[PBE] Cs2PtSb2 [Cmmm, no. 65]: cell volume V (10 atoms) = 402.6 Å³
[r2SCAN] NaSr2As2H [P3m1, no. 156]: cell volume V (6 atoms) = 152.5 Å³, volume per atom = 25.42 Å³
[PET-OMAD-S (machine-learned potential)] TiNb2N3 [P63mc, no. 186]: cell volume V (Z = 2) = 150.8 Å³
[PBEsol] Na5PS4Br2 [Amm2, no. 38]: cell volume V (24 atoms) = 597.1 Å³